SiB₆ (space group No. 166)
functional: r2SCAN
ΔEf: 0.05 eV per atom
experimental value: SiB6 (phase not stated): formation enthalpy -122 kJ/mol, or -0.181 eV/atom